Computed values

Ca₂CdAl₇ (No. 99) was studied in DFT-LDA, where its density of states within about 0.2 eV of the Fermi energy equals 0.221 states/eV per atom. Ca₃Ag₂Br₈ (No. 12) was studied in r2SCAN+rVV10, where its atomic volume equals 30 Å^3/atom. Within r2SCAN+rVV10 with HSE06 band edges, substitutional Al on the Si site in SiSe₂ (No. 14) (Wyckoff site 4e at 0.36, 0.2, 0.36, growth conditions giving the lowest defect formation energy) (remark: further charges may be stable) is found to have a defect formation energy with EF halfway between the VBM and CBM of 0.00 eV. BiCd₂SbO₆ (No. 146) was studied in r2SCAN meta-GGA (remark: without LO-TO splitting), where its maximum zone-center phonon frequency (no LO-TO splitting) equals 659 cm⁻¹. Within GGA-PBEsol, substitutional B on the C site in Y₂RuAgC (No. 123) (sublattice concentration 1/6) is found to have a density of states within about 0.4 eV of the Fermi energy of 0.516 states/eV per atom. K₃CeBi₃Se₈ (No. 166) was studied in r2SCAN+rVV10, where its energy above the convex hull equals 30 meV per atom, its atomisation energy per atom equals 3.52 eV/atom, its crystal density equals 5.29 g/cm3 and its formation enthalpy with spin-orbit coupling equals -1.035 eV/atom. Within r2SCAN meta-GGA, PtCu₂Zn₃ (No. 164) is found to have a formation enthalpy of -0.3 eV/atom. Within r2SCAN+rVV10, RbHgBrCl2 (Cmcm) is found to have a number of 3p electrons per chlorine atom in filled states of 5.6 and a VBM-referenced center of mass of the occupied Cl 3p partial DOS of -2.08 eV.